Compound & Symmetry & Method & Compression modulus [GPa] \\
\hline
Fe$_{6}$RhIr & P4/mmm, No. 123 & r²SCAN & 212 \\
Mg2RhPd & Fm-3m & r²SCAN & 118 \\
Pt$_{2}$CuAl$_{3}$ & Cmmm, No. 65 & PET-OMat-S (machine-learned potential) & 157 \\
Ti$_{5}$NiGa$_{4}$ & P4/mmm, No. 123 & r²SCAN & 131 \\
Cs$_{3}$Ca$_{2}$I$_{2}$Br$_{5}$ & I4/mmm, No. 139 & r²SCAN & 17 \\
NbW$_{3}$S$_{8}$ & R$\bar{3}$m, No. 166 & rVV10 & 49 \\
K3Ta2O7 & I4/mmm & r²SCAN & 106 \\
AgCo(SO4)2 & P-1 & r2SCAN+U & 44 \\
BaGa2Te2Se2 & Cccm & r2SCAN+rVV10 & 29 \\
BGSe (BaGa$_{4}$Se$_{7}$) & Pc, No. 7 & r2SCAN+rVV10 & 36 \\
AgScS$_{2}$ & P3m1, No. 156 & HSE & 71 \\
Ni$_{5}$RhZn$_{6}$ & Cmmm, No. 65 & r²SCAN & 174 \\
PtI$_{2}$Cl$_{2}$ & Cmmm, No. 65 & r2SCAN+rVV10 & 27 \\
Mg$_{2}$Sn$_{2}$AsP$_{3}$ & C2, No. 5 & r²SCAN & 60 \\
hafnium zirconate (HfZrO$_{4}$) & P2$_{1}$, No. 4 & r²SCAN & 214 \\
RbGaCr$_{2}$O$_{8}$ & C2/m, No. 12 & r²SCAN & 32 \\
Cu$_{10}$Sn$_{3}$ & P6$_{3}$/m, No. 176 & r²SCAN & 129 \\
LaPd$_{4}$Sn$_{12}$ & Im$\bar{3}$, No. 204 & r²SCAN & 80 \\
Cu2Au4Ga & I4/mmm & r²SCAN & 134 \\
W2FePt & P4/mmm & r²SCAN & 271 \\
NbPt2 & I4/mmm & HSE & 263 \\
Cr3Ge & P4/mmm & r²SCAN & 89 \\
Ti$_{3}$Te & Pm$\bar{3}$n, No. 223 & PET-MAD-S 1.6 (machine-learned potential) & 119 \\
La$_{2}$Pd$_{4}$CuSi$_{3}$ & P$\bar{4}$m2, No. 115 & r²SCAN & 126 \\
lutetium manganite (LuMnO$_{3}$) & P6$_{3}$cm, No. 185 & B3LYP & 168 \\
La5Mg & P4/mmm & r²SCAN & 24 \\
Sc$_{2}$WO$_{6}$ & P4$_{2}$/mnm, No. 136 & r²SCAN & 201 \\
Sc$_{4}$IrCu$_{2}$Ga & R$\bar{3}$m, No. 166 & r²SCAN & 109 \\
LuGa$_{2}$ & Imma, No. 74 & r²SCAN & 86 \\
PaGeTe & P4/nmm, No. 129 & r2SCAN+D4 & 76 \\
CsSbClF3 & I-42m & r²SCAN & 16 \\
TlAsO$_{3}$ & P2$_{1}$/c, No. 14 & r²SCAN & 24 \\